First-principles data

We ran r2SCAN+U on Na2TlCeBr6 in R3 and found that its site moments (Ce) is 1.01 μB. When orthorhombic Ag1 Ba1 La1 Se1 Te2 in Cmcm is calculated with r2SCAN + SOC, the undoped conductivity over relaxation time (600 K) is 3e-05 ×10¹⁸ per Ω m s and the undoped conductivity over relaxation time (900 K) is 0.0029 ×10¹⁸ per Ω m s. When triclinic Au1 O6 Sm3 in P-1 is calculated with r2SCAN (remark: 4f levels left out), the energy above hull is 0.0 meV/atom, the density is 8.55 g/cm³ and the formation energy with spin-orbit coupling is -2.921 eV/atom. When the (100) facet of orthorhombic Ag1 Au5 in Cmmm (12.4 Å slab) is calculated with EAM (force field), the surface energy is 1.0 J/m². We ran r2SCAN + SOC on electrons as charge carriers in trigonal La1 O6 Sb1 Ti1 in P312 and found that its Seebeck coefficient at 600 K (doping 1e+18 per cm³) is -623 μV/K, its Seebeck coefficient at 600 K (doping 1e+19 per cm³) is -426 μV/K, its Seebeck coefficient at 600 K (doping 1e+20 per cm³) is -235 μV/K and its Seebeck coefficient at 600 K (doping 1e+21 per cm³) is -80 μV/K. When In6C3N2 in R-3m is calculated with MACE-MPA-0 (machine-learned potential), the energy of formation is 0.7 eV per atom. When a lithium-on-mercury substitution (Li_Hg) in cubic ordered Mg₀.₂₅Hg₀.₇₅Se in P-43m is calculated with HSE06 (remark: further charges may be stable), the transition level above valence band (+1/-1) is 0.18 eV and the transition level below conduction band (+1/-1) is 0.59 eV. When monoclinic C₁₁H₁₂Cl₄CuN₂ in C2/c is calculated with r2SCAN+rVV10, the nearest neighbours (H–C) is 1.08 Å, the nearest neighbours (N–C) is 1.35 Å and the nearest neighbours (Cu–Cl) is 2.25 Å.